First-principles data

Mo3Rb2CsF12 in R-3m by r2SCAN+U => magnetic moment 0.50 μB/atom
NiCaO3 in P63mc, n-type conduction by r2SCAN+U+SOC => 300 K Seebeck coefficient when doped to 1e+18 carriers per cubic centimeter -758 μV K⁻¹, 300 K Seebeck coefficient when doped to 1e+19 carriers per cubic centimeter -560 μV K⁻¹, 300 K Seebeck coefficient when doped to 1e+20 carriers per cubic centimeter -364 μV K⁻¹, 300 K Seebeck coefficient when doped to 1e+21 carriers per cubic centimeter -178 μV K⁻¹
Dy2Ti2O7 in Fd-3m by DFT-r2SCAN => mean on-site force constant Φii of Dy 200 N/m, mean on-site force constant Φii of Ti 286 N/m, mean on-site force constant Φii of O 198 N/m
Y3ZrZn4 in P4/mmm by DFT-r2SCAN => main component Vzz of the EFG tensor at Zr 4.70 ×10²¹ V/m², asymmetry parameter of the electric field gradient at Zr 0.00, magnitude of e²qQ/h at the Zr site 20.0 MHz, highest Zr NQR frequency 6.00 MHz
Al4B6O15 in R3, at 300 K by DFT-r2SCAN => third- to second-order force ratio F3/F2 in percent at classical thermal displacements 11, percent 4-phonon contribution to τ⁻¹ of heat-carrying phonons 6, coherence contribution to lattice thermal conductivity in percent 3
TiCrLaO6 in P-31c by r2SCAN+U => average spin moment per Cr atom including induced moments 1 μ_B
Zn2CdMg2Te5 in I-4m2, n-type conduction by HSE06+SOC => 900 K Seebeck coefficient when doped to 1e+18 carriers per cubic centimeter -401 μV K⁻¹, 900 K Seebeck coefficient when doped to 1e+19 carriers per cubic centimeter -214 μV K⁻¹, 900 K Seebeck coefficient when doped to 1e+20 carriers per cubic centimeter -94 μV K⁻¹
IrCrHf2 in Fm-3m by DFT-r2SCAN => intraband plasma frequency 3.99 eV, root-mean-square Fermi velocity 3.53 ×10⁵ m/s, bulk resistivity × electron mean free path 12.2 ×10⁻¹⁶ Ω m², transport spin polarisation -55 %
Sr3In2F12 in P4/mbm by DFT-r2SCAN => mean atoms-in-molecules (AIM) charge on Sr 1.76 e, mean atoms-in-molecules (AIM) charge on In 2.19 e, mean atoms-in-molecules (AIM) charge on F -0.80 e
Fe4MgP12O36 in P1 by r2SCAN+U => mean atoms-in-molecules (AIM) charge on Mg 1.78 e, mean atoms-in-molecules (AIM) charge on Fe 1.87 e, mean atoms-in-molecules (AIM) charge on P 3.89 e, mean atoms-in-molecules (AIM) charge on O -1.55 e
LiSc4O5 in I4/m, (001) surface by DFT-r2SCAN => surface energy γ 1.18 J/m2
C12H36GaI3O6S6 in R-3 by r2SCAN+rVV10 => number of electrons in occupied 4s states per Ga atom 0.5, occupied Ga 4s band center relative to the valence band maximum -8.97 eV, number of electrons in occupied 4p states per Ga atom 0.8, occupied Ga 4p band center relative to the valence band maximum -7.01 eV, number of electrons in occupied 1s states per H atom 0.6, occupied H 1s band center relative to the valence band maximum -5.88 eV
Zn6Ca5Sr in Cmmm by DFT-r2SCAN => density of states at the Fermi level 0.64 per eV per atom
AlCoU(10-10) slab in P-62m, thickness t = 5.6 Å by DFT-r2SCAN (remark: doubtful: it includes the strain energy of another functional's geometry) => surface energy γ 1.78 J/m2
half-Heusler LiInSn in F-43m by r2SCAN+SOC (remark: The undoped crystal's own electrons and holes change the coefficient by 10 μV/K or more up to 10²⁰ per cm³ at 300 K, up to 10²⁰ at 600 K and up to 10²⁰ at 900 K, and the second set's often at heavier doping and lower temperature too. Those values, of which some even have their sign reversed, hang on the overlap, and on giving electrons and holes the same relaxation time. r2SCAN can close a real gap. HSE06 gives these bands no gap) => 300 K thermoelectric power (TEP) without doping -20 μV K⁻¹, 600 K thermoelectric power (TEP) without doping -30 μV K⁻¹, 900 K thermoelectric power (TEP) without doping -36 μV K⁻¹
Ni6PtPd3 in Cm, ordering with Cm symmetry, 36% of pairs unlike by DFT-HSE06 => magnetic moment 0.76 μB/atom